DFT results

Mobile holes (h⁺) in tetragonal lanthanum bismuth oxide LaBiO$_{4}$ (I4$_{1}$/a) was studied in r²SCAN + spin-orbit coupling, where its Seebeck coefficient at 300 K (doping 1e+18 per cm³) equals 769 μV/K, its Seebeck coefficient at 300 K (doping 1e+19 per cm³) equals 570 μV/K, its Seebeck coefficient at 300 K (doping 1e+20 per cm³) equals 372 μV/K and its Seebeck coefficient at 300 K (doping 1e+21 per cm³) equals 176 μV/K. Within r²SCAN+U shifted to the HSE06 gap, triclinic lithium vanadium tungsten oxide Li$_{2}$VWO$_{6}$ (P1) is found to have a refractive index at 589 nm (at 57° from c) of 2.24, a refractive index at 589 nm (at 31° from a) of 2.36 and a refractive index at 589 nm (at 38° from b) of 2.36.